Calculated properties

[r2SCAN meta-GGA] VPt₁₂Al₃ in P4/mmm: log moment slope with log volume = 2.22, hydrostatic bulk modulus = 250 GPa
[r2SCAN meta-GGA] La8Ir4Pt in C2/m: nearest neighbours (La–Ir) = 2.82 Å, nearest neighbours (La–Pt) = 2.94 Å
[r2SCAN meta-GGA] Ca₃GaGe₂ in Pnma: states at the Fermi level = 0.51 per eV per atom
[r2SCAN + spin-orbit coupling] CaGaN in P4/nmm, electrons as charge carriers (remark: The undoped crystal's own electrons and holes change the coefficient by 10 μV/K or more up to 10²¹ per cm³ at 300 K, up to 10²¹ at 600 K and up to 10²¹ at 900 K, and the second set's often at heavier doping and lower temperature too. Those values hang on the overlap, and on giving electrons and holes the same relaxation time. r2SCAN can close a real gap. HSE06 gives these bands no gap): Seebeck coefficient at 600 K (doping 1e+18 per cm³) = -11 μV/K, Seebeck coefficient at 600 K (doping 1e+19 per cm³) = -11 μV/K, Seebeck coefficient at 600 K (doping 1e+20 per cm³) = -11 μV/K, Seebeck coefficient at 600 K (doping 1e+21 per cm³) = -10 μV/K
[r2SCAN meta-GGA] Ba₂SrHf₂O₇ in I4/mmm: static dielectric constant = 76.5
[r2SCAN meta-GGA] Na₂WO₂F₄ in Pbcn: r2SCAN gap without the coupling = 4.60 eV
[r2SCAN meta-GGA] Mg₅Pt₂Bi₂ in Cmce: formation energy = -0.50 eV/atom
[r2SCAN with HSE06 band edges] laurionite-type Pb(OH)I, lead monovacancy: zero phonon line (electron capture at charge -1) = 2.85 eV, relaxation energy (electron capture at charge -1) = 1.01 eV, mean phonon energy (electron capture at charge -1) = 24 meV, lower bound on the Huang Rhys factor (electron capture at charge -1) = 41.7, classical barrier to nonradiative capture (electron capture at charge -1) = 0.83 eV, emission peak if radiative (electron capture at charge -1) = 1.84 eV